r2SCAN gives Hf2CuAs4 (P-4m2) a convex hull distance ΔE_hull of 44 meV atom⁻¹, an E_coh per atom of 4.69 eV/atom, a DOS at the Fermi level of 0.17 per eV per atom, a bare Sommerfeld coefficient of 2.73 mJ/(mol K²), a crystal density of 9.37 g cm⁻³ and a formation energy per atom including spin-orbit coupling of -0.674 eV/atom. r2SCAN predicts that Pt3BiSbSe2 (C2/m) has a convex hull distance ΔE_hull of 48 meV atom⁻¹, an E_coh per atom of 4.21 eV/atom, a DOS at the Fermi level of 0.28 per eV per atom, a bare Sommerfeld coefficient of 4.62 mJ/(mol K²), a crystal density of 11.52 g cm⁻³ and a formation energy per atom including spin-orbit coupling of -0.307 eV/atom. r2SCAN gives Sr2Pd2ZnAl intermetallic (Ibam) a convex hull distance ΔE_hull of 42 meV atom⁻¹, an E_coh per atom of 3.39 eV/atom, a DOS at the Fermi level of 0.51 per eV per atom, a bare Sommerfeld coefficient of 7.26 mJ/(mol K²) and a crystal density of 5.53 g cm⁻³. r2SCAN predicts that Pd4CuSb (C2/m) has a convex hull distance ΔE_hull of 59 meV atom⁻¹, an E_coh per atom of 4.07 eV/atom, a DOS at the Fermi level of 0.38 per eV per atom, a bare Sommerfeld coefficient of 5.34 mJ/(mol K²), a crystal density of 11.07 g cm⁻³ and a formation energy per atom including spin-orbit coupling of -0.261 eV/atom. r²SCAN+rVV10 gives AuSn4As2 (gold tin arsenide) (P-1) a convex hull distance ΔE_hull of 102 meV atom⁻¹, an E_coh per atom of 3.40 eV/atom, a DOS at the Fermi level of 0.39 per eV per atom, a bare Sommerfeld coefficient of 6.51 mJ/(mol K²), a crystal density of 7.71 g cm⁻³ and a formation energy per atom including spin-orbit coupling of 0.000 eV/atom. r2SCAN gives Co3GeSb5 (P2/m) a convex hull distance ΔE_hull of 99 meV atom⁻¹, an E_coh per atom of 3.45 eV/atom, a DOS at the Fermi level of 0.11 per eV per atom, a bare Sommerfeld coefficient of 2.43 mJ/(mol K²), a crystal density of 8.16 g cm⁻³ and a formation energy per atom including spin-orbit coupling of -0.027 eV/atom. r²SCAN+U gives Ag4PuF10 (silver plutonium fluoride) (I4/m) a convex hull distance ΔE_hull of 23 meV atom⁻¹, a DOS at the Fermi level of 0.47 per eV per atom, a bare Sommerfeld coefficient of 16.7 mJ/(mol K²), a crystal density of 6.82 g cm⁻³ and a DOS(E_F) (with SOC) of 0.48 per eV per atom. r2SCAN gives Nb6MnSn (Pm-3) a convex hull distance ΔE_hull of 14 meV atom⁻¹, an E_coh per atom of 5.74 eV/atom, a DOS at the Fermi level of 0.90 per eV per atom, a bare Sommerfeld coefficient of 16.88 mJ/(mol K²), a crystal density of 8.45 g cm⁻³ and a formation energy per atom including spin-orbit coupling of -0.107 eV/atom. r2SCAN gives Zr3CoAl3Sn2 intermetallic (P-62m) a convex hull distance ΔE_hull of 78 meV atom⁻¹, an E_coh per atom of 4.85 eV/atom, a DOS at the Fermi level of 0.35 per eV per atom, a bare Sommerfeld coefficient of 7.38 mJ/(mol K²), a crystal density of 6.34 g cm⁻³ and a formation energy per atom including spin-orbit coupling of -0.509 eV/atom. r2SCAN gives ZrTi2Pd4As4 (zirconium titanium palladium arsenide) (Pm) a convex hull distance ΔE_hull of 14 meV atom⁻¹, an E_coh per atom of 4.70 eV/atom, a DOS at the Fermi level of 0.17 per eV per atom, a bare Sommerfeld coefficient of 4.5 mJ/(mol K²) and a crystal density of 7.96 g cm⁻³. r2SCAN gives Mg3IrCu2 intermetallic (P-3m1) a convex hull distance ΔE_hull of 58 meV atom⁻¹, an E_coh per atom of 3.53 eV/atom, a DOS at the Fermi level of 0.28 per eV per atom, a bare Sommerfeld coefficient of 4.02 mJ/(mol K²), a crystal density of 7.26 g cm⁻³ and a formation energy per atom including spin-orbit coupling of -0.182 eV/atom. r2SCAN gives V2CrMn intermetallic (Fm-3m) a convex hull distance ΔE_hull of 0.0 meV atom⁻¹, an E_coh per atom of 4.14 eV/atom, a DOS at the Fermi level of 0.52 per eV per atom, a bare Sommerfeld coefficient of 4.88 mJ/(mol K²) and a crystal density of 6.85 g cm⁻³. r2SCAN gives FeIr3Zn2 intermetallic (Cmmm) a convex hull distance ΔE_hull of 22 meV atom⁻¹, an E_coh per atom of 5.05 eV/atom, a DOS at the Fermi level of 0.30 per eV per atom, a bare Sommerfeld coefficient of 4.32 mJ/(mol K²), a crystal density of 15.67 g cm⁻³ and a formation energy per atom including spin-orbit coupling of -0.200 eV/atom. r2SCAN gives La9Mg3Co2 (P-3m1) a convex hull distance ΔE_hull of 53 meV atom⁻¹, an E_coh per atom of 3.60 eV/atom, a DOS at the Fermi level of 1.38 per eV per atom, a bare Sommerfeld coefficient of 45.6 mJ/(mol K²) and a crystal density of 5.23 g cm⁻³. r²SCAN+rVV10 predicts that CoPdSe4 (P2/m) has a convex hull distance ΔE_hull of 16 meV atom⁻¹, an E_coh per atom of 3.70 eV/atom, a DOS at the Fermi level of 0.27 per eV per atom, a bare Sommerfeld coefficient of 3.78 mJ/(mol K²) and a crystal density of 7.09 g cm⁻³. r2SCAN gives La2AgZn16 intermetallic (R3m) a convex hull distance ΔE_hull of 1 meV atom⁻¹, an E_coh per atom of 2.09 eV/atom, a DOS at the Fermi level of 0.30 per eV per atom, a bare Sommerfeld coefficient of 13.5 mJ/(mol K²) and a crystal density of 7.60 g cm⁻³.